Task: estimate the r²SCAN+U+rVV10 result for inverse spinel nickel gallate (#74).
Answer: total magnetic moment 0.00 μB per formula unit

Task: estimate the DFT (PBEsol) result for PaCo3B2 (#191).
Answer: magnetic moment 0.00 μB per formula unit

Task: estimate the DFT (PBE) result for MnFe2Pd3Ni6 (#25) (remark: another spin order may be lower).
Answer: net magnetic moment 14.38 μB per formula unit

Q: What does DFT (r2SCAN) give for Mn4RhAl (#38)?
A: The magnetic moment is 0.00 μB per formula unit.

Q: What does r²SCAN+rVV10 give for RbNiO2 (#122)?
A: The net magnetic moment is 0.00 μB/formula unit.

Task: estimate the PBEsol+SOC result for CoPtCu2 (#139) (remark: another spin order may be lower).
Answer: total magnetic moment 2.09 μB per formula unit

Q: What does r²SCAN-L give for Ni10SnGe (#12) (remark: doubtful: the cells may be in different spin or electronic states, so their differences needn't come from the stated change; another spin order may be lower)?
A: The total magnetization per formula unit is 2.52 Bohr magnetons.

Q: What does hybrid DFT (HSE06) give for Sr2La2O5 (Cmce)?
A: The total spin moment is 0.00 μB per formula unit.